{"compound": "Pt6CoNiSi8", "space_group": "Cm", "method": "PET-OMat-S (machine-learned potential)", "volume of the unit cell (Z = 2) [Å³]": 463.9}
{"compound": "strontium magnesium oxide (SrMg2O3)", "space_group": "#71", "method": "mBEEF", "volume of the unit cell (Z = 2) [Å³]": 147.4}
{"compound": "InNa2SbIBr5", "space_group": "#1", "method": "DFT (PBEsol)", "unit-cell volume [Å³]": 337.8, "number of atoms in the cell": 10}
{"compound": "La3AlO", "space_group": "Pm-3m", "method": "MACE-MPA-0 (machine-learned potential)", "unit cell volume [Å³]": 127.0, "number of atoms in the cell": 5, "volume per atom [Å³]": 25.41}
{"compound": "zirconium cobalt phosphide (Zr2CoP)", "space_group": "#11", "method": "DFT (r2SCAN)", "unit cell volume (8 atoms) [Å³]": 133.5}
{"compound": "tin germanide (SnGe7)", "space_group": "#215", "method": "GFN1-xTB (tight binding)", "volume of the conventional unit cell [Å³]": 201.4, "number of formula units Z": 1}
{"compound": "Sn5SiO12", "space_group": "#8", "method": "DFT (r2SCAN)", "unit cell volume (36 atoms) [Å³]": 574.1}
{"compound": "ReMnIr2 intermetallic", "space_group": "#25", "method": "DFT (r2SCAN)", "unit cell volume (4 atoms) [Å³]": 55.88, "volume per atom [Å³]": 13.97}